First-principles data

r2SCAN with HSE06 band edges predicts that a scandium interstitial in calcium scandium oxide (Fd-3m, No. 227) (remark: further charges may be stable) has a luminescence band width at 300 K for capture of a hole by the defect with charge +2 of 0.64 eV.
r2SCAN with HSE06 band edges predicts that a scandium interstitial in scandium orthotantalate (Pnc2, No. 30) (remark: further charges may be stable) has a luminescence band width at 300 K for capture of a hole by the defect with charge +2 of 0.51 eV.
r2SCAN with HSE06 band edges predicts that a magnesium interstitial in rutile magnesium difluoride (remark: further charges may be stable) has a luminescence band width at 300 K for capture of a hole by the defect with charge 0 of 0.88 eV.
r2SCAN with HSE06 band edges predicts that O vacancy in AgI3O8 (Pnc2) (site 4c at 0.08 0.25 0.41) (remark: further charges may be stable) has a PL FWHM (300 K, electron capture, initial charge +2) of 0.64 eV.
DD-RSH-CAM predicts that an arsenic antisite on the aluminum site in AlAs8Ga7 (F-43m, No. 216) (remark: further charges may be stable) has a luminescence band width at 300 K for capture of a hole by the defect with charge 0 of 0.21 eV.